Calculated properties

1. cubic Ti2NbPt (Fm-3m): AM05 volume of the conventional unit cell (16 atoms) 248.3 Å³
2. tetragonal SrNi2Fe2O7 (I4/mmm): r2SCAN+U conventional cell volume (24 atoms) 255.4 Å³
3. hexagonal BaHfIr6Si4 (P6/mmm): PET-OMat-S (machine-learned potential) volume of the conventional unit cell 201.4 Å³, number of atoms in the cell 12
4. monoclinic WSeTe (Pm): optB88-vdW volume of the unit cell 296.0 Å³, number of formula units Z 4
5. MgZn2WN4 (I-42m): r2SCAN conventional cell volume (16 atoms) 198.6 Å³, volume per atom 12.41 Å³
6. tetragonal La2ZrIr4Ge3 (P-4m2): r2SCAN cell volume (10 atoms) 194.3 Å³
7. trigonal KSiBO4 (P31c): r2SCAN unit cell volume 163.0 Å³, number of formula units Z 2, volume per atom 11.64 Å³
8. Rb3Mn2CAs2 (I4/mmm): r2SCAN volume of the unit cell (Z = 4) 849.0 Å³
9. rhombohedral Ga5BiAl2O12 (R3): PBEsol unit-cell volume (hexagonal axes) 607.9 Å³, number of formula units Z 3
10. tetragonal Mo3GeSi5 (I4mm): PBEsol unit cell volume 243.9 Å³, number of formula units Z 2
11. monoclinic Sc5Sb2P2Se (C2/m): PET-OMat-S (machine-learned potential) volume of the conventional unit cell (20 atoms) 436.1 Å³, volume per atom 21.81 Å³
12. orthorhombic LaNiC2 (lanthanum nickel dicarbide) (Amm2): AM05 unit cell volume (Z = 2) 107.8 Å³
13. hexagonal Zr6Si2Al (P-62m): LDA unit cell volume 172.6 Å³, number of formula units Z 1
14. rhombohedral Mg6PAs3 (R-3m): PBEsol conventional cell volume (hexagonal axes) 686.1 Å³, number of formula units Z 3
15. 1T-vanadous chloride: PET-OMATPES (a learned potential that was trained on r2SCAN), at its own relaxed structure and not DFT's unit cell volume 69.72 Å³, number of formula units Z 1
16. monoclinic CuTe2I (P21/c): PET-OMAD-S (machine-learned potential) unit cell volume (Z = 4) 486.6 Å³
17. tetragonal SrIn2GeO6 (I41/acd): r2SCAN unit-cell volume 2155 Å³, number of atoms in the cell 160
18. trigonal MnCdPI (P3m1): PET-OMat-S (machine-learned potential) unit cell volume (4 atoms) 96.27 Å³
19. rhombohedral LaTaP2Cl2 (R-3m): PBE conventional cell volume (hexagonal axes, Z = 3) 418.7 Å³
20. monoclinic NiAgRh3 (Cm): MACE-MPA-0 (machine-learned potential) unit cell volume (10 atoms) 142.9 Å³, volume per atom 14.29 Å³
21. tetragonal LiYS2 (I41/amd): r2SCAN cell volume (16 atoms) 329.5 Å³
22. tetragonal ordered PbZr0.5Ti0.5O3 (I4mm): PET-MAD-S 1.6 (machine-learned potential) cell volume (20 atoms) 271.3 Å³
23. orthorhombic Ba2TiPbO6 (Amm2): MACE-MPA-0+D3(BJ) (machine-learned potential) volume of the conventional unit cell 296.8 Å³, number of atoms in the cell 20, volume per atom 14.84 Å³
24. tetragonal SrBaHf2O6 (P4/mmm): MACE-MPA-0 (machine-learned potential) unit-cell volume 145.2 Å³, number of formula units Z 1